{"compound": "KS8", "space_group": "I-4m2", "method": "SevenNet-0 (machine-learned potential)", "remark": "doubtful: it relaxed to a cell whose proportions differ from the given one's by over 8%", "volume per atom [Å³/atom]": 33.1}
{"compound": "InMoO4", "space_group": "P21/c", "method": "r²SCAN+U", "bulk elastic modulus [GPa]": 172}
{"compound": "In2Ga2P3As", "space_group": "Pm", "system": "neutral P vacancy (site 6 of 6), 32-atom cell", "method": "r²SCAN", "average nearest-neighbor outward relaxation at the defect site [Å]": -0.173, "largest displacement magnitude among host-lattice atoms [Å]": 0.513}
{"compound": "Ca2YZn6", "space_group": "P6/mmm", "method": "r²SCAN", "Ca 3d projected DOS at the Fermi level (states/eV per Ca atom)": 0.82, "Y 4d projected DOS at the Fermi level (states/eV per Y atom)": 1.48, "Zn 3d projected DOS at the Fermi level (states/eV per Zn atom)": 0.009}
{"compound": "CaPd2Ge", "space_group": "Pnma", "method": "r²SCAN", "real relative permittivity (n² − k²) at 633 nm": 2.9, "imaginary part of the dielectric constant at a wavelength of 633 nm": 15}
{"compound": "Tl2SeBr6", "space_group": "I4/m", "method": "r²SCAN+rVV10 shifted to the HSE06 gap", "n⊥c (λ = 589 nm)": 2.93, "refractive index along the c axis at 589 nm": 2.92}
{"compound": "CrH2C4PO4", "space_group": "Cmce", "method": "r²SCAN+rVV10", "single-axis rms displacement u_rms (Cr, 298 K) [Å]": 0.129, "single-axis rms displacement u_rms (H, 298 K) [Å]": 0.227, "single-axis rms displacement u_rms (C, 298 K) [Å]": 0.153, "single-axis rms displacement u_rms (P, 298 K) [Å]": 0.146, "single-axis rms displacement u_rms (O, 298 K) [Å]": 0.200}
{"compound": "orthorhombic CsS(011)/cubic MgAl2O4(110) heterostructure", "method": "r²SCAN+rVV10 with HSE06 band edges", "VBO (film − the substrate) [eV]": 3.45, "CBO (film − the substrate) [eV]": -1.12}
{"compound": "PbBi6O12", "space_group": "P-1", "method": "Boltzmann equation in r²SCAN", "wave-like tunneling fraction of the lattice thermal conductivity at 300 K from the Boltzmann transport equation with r2SCAN [%]": 48.47, "r2SCAN Boltzmann-transport lattice thermal conductivity anisotropy (highest/lowest direction) at 300 K": 1.46, "worst-direction phonon thermal conductivity kph at 300 K (Boltzmann transport, r2SCAN) [W/(m K)]": 0.94, "mean fractional phonon linewidth at T = 300 K from r²SCAN Boltzmann transport calculations [%]": 6.36, "isotropic average of the lattice thermal conductivity at 300 K at the r2SCAN level [W/(m K)]": 1.21}
{"compound": "SnSi6C", "space_group": "P3m1", "system": "at p = 5 GPa", "method": "HSE06", "computed E_gap [eV]": 0.00}
{"compound": "La3Ni2B2N3", "space_group": "I4/mmm", "method": "r²SCAN", "L*": 64, "colour parameter a*": -6, "CIE 1976 b* coordinate": -2, "metric chroma C*ab": 6}
{"compound": "dizirconium silicide", "space_group": "I4/mcm", "method": "r²SCAN", "percent change in lattice parameter a per 1% change in volume": 0.34, "percent change in lattice parameter c per 1% change in volume": 0.33}
{"compound": "Ir3Ge4", "space_group": "C2/m", "method": "r²SCAN", "average QTAIM charge of Ir [e]": -0.75, "average QTAIM charge of Ge [e]": 0.57}
{"compound": "Zr4O5N2", "space_group": "P1", "method": "r²SCAN", "VB1–VB2 splitting [eV]": 0.05}
{"compound": "La4FeO8", "space_group": "Cmmm", "method": "r²SCAN+U", "DOS effective mass md* of the conduction band [m_0]": 24, "effective conduction band density of states (300 K) [cm⁻³]": 3e+21, "spacing of the two lowest conduction bands in the spin channel of the CBM [eV]": 0.00, "hole mass [m_0]": 4.4, "density of states effective mass of holes [m_0]": 7.0, "NV (300 K) [cm⁻³]": 4.6e+20}
{"compound": "silver bismuth sulfide", "space_group": "R-3m", "method": "r²SCAN+rVV10", "remark": "elastically unstable", "mass per unit volume [g cm⁻³]": 5.65, "experiment": "AgBiS2 (matildite, P-3m1): density 6.9 g/cm³ (specific gravity of mineral)"}
{"compound": "Cs2CdSi", "space_group": "Cmcm", "method": "PET-OMat-S (machine-learned potential)", "volume per atom [Å³/atom]": 42.3}
{"compound": "ordered VW2.5Mo2.5", "space_group": "C2/m", "method": "r²SCAN", "per-atom electron population of the occupied V(3d) states": 3.9, "occupied V 3d band center relative to the Fermi level [eV]": -1.93, "per-atom electron population of the occupied W(5d) states": 4.9, "occupied W 5d band center relative to the Fermi level [eV]": -2.83, "per-atom electron population of the occupied Mo(4d) states": 5.2, "occupied Mo 4d band center relative to the Fermi level [eV]": -2.87}
{"compound": "Cd2Ge2P3As", "space_group": "C2", "method": "vdW-DF3-opt1", "conduction-band effective mass [m_0]": 0.04}
{"compound": "Ca2Pt2AlSn3", "space_group": "Cm", "method": "r²SCAN", "remark": "metallic, and in good metals electrons carry most of the heat", "ratio of bulk modulus to shear modulus": 1.80, "longitudinal acoustic velocity [km s⁻¹]": 3.92, "shear sound velocity [km s⁻¹]": 2.21, "Debye sound velocity vD [km s⁻¹]": 2.46, "Debye characteristic temperature [K]": 262, "κL,min [W/(m K)]": 0.59}
{"compound": "Ba2RhAg", "space_group": "P21/m", "method": "r²SCAN", "imaginary dielectric function ε2 (interband only) at 3 eV": 11, "imaginary dielectric function ε2 (interband only) at 5 eV": 3.1}
{"compound": "ordered Mg0.4Cd0.6Se", "space_group": "I-4m2", "method": "PBEsol", "remark": "doubtful: two programs disagree under PBEsol", "average linear CTE at 300 K [×10⁻⁶ K⁻¹]": 2.804}
{"compound": "Al2SiO5", "space_group": "Pnnm", "method": "diffusion Monte Carlo on cohesion (with LDA's fixed nodes)", "DMC atomization energy per atom [eV/atom]": 6.47}
{"compound": "BaGd2PtO5", "space_group": "P4/mbm", "system": "at T = 600 K", "method": "r²SCAN", "lattice contribution to the thermal conductivity [W/(m K)]": 1.8, "monoisotopic lattice thermal conductivity [W/(m K)]": 1.8, "lattice thermal conductivity including grain-boundary scattering (100 nm grains) [W/(m K)]": 1.7, "lattice contribution to the thermal diffusivity [mm²/s]": 0.66, "volumetric heat capacity at constant volume [MJ/(m³ K)]": 2.74, "heat-capacity-weighted anharmonic phonon linewidth as a percentage of frequency": 7.1}